Ir5Ni2Si2Ge2 (P3m1) by MACE-MPA-0 (machine-learned potential) → unit cell volume (11 atoms) 154.8 Å³
NbTi3C2N2 (I4/mmm) by DFT (PBEsol) → unit cell volume (Z = 2) 158.5 Å³
Ba2Mg3Zn (R-3m) by HSEsol → unit cell volume (hexagonal axes) 559.8 Å³, number of formula units Z 3
Ge2C3 (R3m) by rVV10 → unit cell volume (hexagonal axes) 350.6 Å³, number of atoms in the cell 30
NaFeAlH6 (F-43m) by r2SCAN meta-GGA → unit cell volume (Z = 4) 245.5 Å³
GaAs (R-3m) by r2SCAN meta-GGA → unit cell volume (hexagonal axes, 12 atoms) 277.4 Å³, volume per atom 23.12 Å³
PtCuAl2 (P4mm) by MACE-MPA-0 (machine-learned potential) → unit cell volume (4 atoms) 58.17 Å³
MnP-type platinum monogermanide (Pnma) by PET-OMat-S (machine-learned potential) → unit cell volume 134.7 Å³, number of formula units Z 4
digallium pentatelluride (Cmc21) by rVV10 → unit cell volume (28 atoms) 932.8 Å³
Sr4As2ClBr (P2/m) by PET-MAD-S 1.6 (machine-learned potential) → unit cell volume 257.5 Å³, number of atoms in the cell 8, volume per atom 32.19 Å³
Ir3Ga (Pm-3m) by AM05 → unit cell volume (4 atoms) 56.09 Å³
NaBaPbReO6 (F-43m) by DFT (PBEsol) → unit cell volume (40 atoms) 552.9 Å³
Zr3NbMg2C2 (P-6m2) by MACE-MPA-0 (machine-learned potential) → unit cell volume 291.1 Å³, number of atoms in the cell 16
Ag2BeBr4 (Fd-3m) by r2SCAN+rVV10 → unit cell volume (56 atoms) 1338 Å³, volume per atom 23.89 Å³
LiAu6Cd (P4/mmm) by PET-OMat-S (machine-learned potential) → unit cell volume (Z = 1) 141.2 Å³, volume per atom 17.65 Å³
Ta3V3GaGe (R3) by PET-OMAD-S (machine-learned potential) → unit cell volume (hexagonal axes, Z = 3) 359.6 Å³
GaZr2GeTe2 (P-4m2) by r2SCAN meta-GGA → unit cell volume (Z = 1) 130.8 Å³
PtPdSn2 (P-3m1) by PET-OMat-S (machine-learned potential) → unit cell volume 83.17 Å³, number of formula units Z 1
Y3ScP4 (Pm-3m) by PET-OMAD-S (machine-learned potential) → unit cell volume 169.7 Å³, number of atoms in the cell 8
gold (I4/mmm) by CHGNet 0.3.0 (machine-learned potential) (remark: doubtful) → unit cell volume (2 atoms) 36.30 Å³
W2Ir2PtB5 (Imm2) by r2SCAN meta-GGA → unit cell volume 215.4 Å³, number of formula units Z 2, volume per atom 10.77 Å³
CaRuSiH (P4/nmm) by r2SCAN meta-GGA → unit cell volume (8 atoms) 131.8 Å³
α-magnesium hydride (P42/mnm) by PET-OMAD-S (machine-learned potential) → unit cell volume (6 atoms) 60.17 Å³
HfZr2B6 (R-3m) by r2SCAN+rVV10 → unit cell volume (hexagonal axes, Z = 3) 273.0 Å³